Simulation summary

NbAgIn2 in P4/mmm by DFT (LDA) → unit cell volume 73.11 Å³, number of atoms in the cell 4
Ta3Pt in Pm-3n by PET-OMAD-S (machine-learned potential) → volume of the unit cell (8 atoms) 135.0 Å³
Lu2VAsS8 in I-4m2 by DFT (r2SCAN) → unit cell volume (Z = 2) 566.6 Å³, volume per atom 23.61 Å³
Pd8Cu3Au8 in P-1 by DFT (r2SCAN) → cell volume V 294.7 Å³, number of formula units Z 1